First-principles data

We ran PBE on Na3Mn2Sn2S8 [P2] and found that its conventional cell volume is 389.7 Å³ and its number of atoms in the cell is 15. We ran HSE06+D3 on ZnIn2Te4 [Fd-3m] and found that its unit cell volume (Z = 8) is 1664 Å³. We ran optPBE-vdW on Pb<sub>2</sub>Cd<sub>2</sub>SSe<sub>3</sub> [Pm] and found that its cell volume is 210.8 Å³ and its number of atoms in the cell is 8. We ran PBEsol on Ga<sub>2</sub>PAs [Cm] and found that its unit cell volume is 517.1 Å³, its number of formula units Z is 6 and its volume per atom is 21.55 Å³. When VSi [Cmmm] is calculated with LDA, the cell volume V is 49.43 Å³ and the number of formula units Z is 2. We ran r2SCAN on UBe16C9 [R-3m] and found that its volume of the conventional unit cell (hexagonal axes, Z = 3) is 569.4 Å³. We ran PBEsol on TiMo<sub>2</sub>Si<sub>3</sub>Ge<sub>3</sub> [C2] and found that its volume of the conventional unit cell (Z = 2) is 255.6 Å³. When Ni<sub>3</sub>In<sub>7</sub> [Im-3m] is calculated with r2SCAN, the unit cell volume is 775.6 Å³ and the number of formula units Z is 4. When ZrTaC<sub>2</sub> [P4/mmm] is calculated with revPBE, the conventional cell volume is 48.50 Å³ and the number of formula units Z is 1. When CoCuSn<sub>4</sub> [C2/c] is calculated with r2SCAN, the cell volume V is 512.6 Å³ and the number of formula units Z is 4. When Sr<sub>4</sub>Mg<sub>4</sub>Ga<sub>3</sub>Sn [Pm] is calculated with PET-OMat-S (machine-learned potential), the unit-cell volume (12 atoms) is 341.7 Å³. We ran HSE06 on β-HgS [F-43m] and found that its volume of the unit cell (8 atoms) is 208.1 Å³. When Ni9ZnP2 [P4/mmm] is calculated with SevenNet-0 (machine-learned potential), the unit cell volume (Z = 1) is 130.2 Å³. We ran r2SCAN on TiTa<sub>2</sub>VC<sub>2</sub> [Pm] and found that its cell volume (Z = 1) is 77.04 Å³. We ran PBEsol on BaIrPtS<sub>5</sub>O [P1] and found that its cell volume V (9 atoms) is 195.7 Å³. When Ta<sub>3</sub>Pd [Cmmm] is calculated with HSEsol, the cell volume V is 133.6 Å³, the number of formula units Z is 2 and the volume per atom is 16.71 Å³. When AuAg<sub>3</sub>In<sub>3</sub>Ga [Amm2] is calculated with PET-OMat-S (machine-learned potential), the cell volume (16 atoms) is 326.8 Å³. When PtCuAg [P3m1] is calculated with r2SCAN, the conventional cell volume (Z = 1) is 44.07 Å³. We ran revTPSS on TiW<sub>4</sub>Ru<sub>5</sub> [P4/mmm] and found that its volume of the unit cell (10 atoms) is 144.1 Å³. When Si2GeN4 [P21/m] is calculated with PET-OMat-S (machine-learned potential), the unit cell volume is 158.0 Å³, the number of atoms in the cell is 14 and the volume per atom is 11.28 Å³. We ran r²SCAN+U on MgFeCrO<sub>4</sub> [Imma] and found that its unit-cell volume (Z = 4) is 289.0 Å³. We ran MACE-MPA-0+D3(BJ) (machine-learned potential) on SrMg<sub>7</sub>O<sub>8</sub> [P3m1] and found that its volume of the unit cell is 206.5 Å³, its number of formula units Z is 1 and its volume per atom is 12.90 Å³. When Cs<sub>2</sub>Pb<sub>2</sub>BrCl<sub>5</sub> [I4/mmm] is calculated with SevenNet-0 (machine-learned potential), the cell volume V is 774.4 Å³ and the number of formula units Z is 2. When HgZnO<sub>2</sub> [R-3m] is calculated with SevenNet-0 (machine-learned potential), the cell volume V (hexagonal axes) is 170.7 Å³, the number of formula units Z is 3 and the volume per atom is 14.23 Å³.